Calculated properties

Calculations on antiperovskite La$_{3}$InN with PET-OMat-S (machine-learned potential) yield a unit-cell volume (Z = 1) of 135.9 Å³.

Calculations on HfSi$_{3}$S$_{8}$ (P2$_{1}$, No. 4) with r2SCAN+rVV10 yield a unit cell volume (72 atoms) of 1670 Å³ and a volume per atom of 23.19 Å³.

With WC, we obtain for Sn3Ge2Si3 (P3m1) a unit cell volume of 210.2 Å³, a number of formula units Z of 1 and a volume per atom of 26.28 Å³.

With DFT (r2SCAN), we obtain for MgZr$_{3}$As (Pm$\bar{3}$m, No. 221) a unit cell volume of 127.0 Å³, a number of formula units Z of 1 and a volume per atom of 25.40 Å³.

Calculations on Ti$_{2}$CF$_{2}$ (P$\bar{3}$m1, No. 164) with r2SCAN+rVV10 yield a unit cell volume of 55.50 Å³ and a number of atoms in the cell of 5.

Calculations on Ni$_{2}$Pd$_{4}$AgAu$_{3}$ (P4mm, No. 99) with r2SCAN+rVV10 yield a unit cell volume (Z = 1) of 148.2 Å³ and a volume per atom of 14.82 Å³.

With revPBE, we obtain for Ag$_{2}$Cd (R$\bar{3}$m, No. 166) a cell volume V (hexagonal axes, 9 atoms) of 176.6 Å³.

Calculations on HfTa2Ge6 (C222) with DFT (r2SCAN) yield a cell volume V (Z = 2) of 295.9 Å³.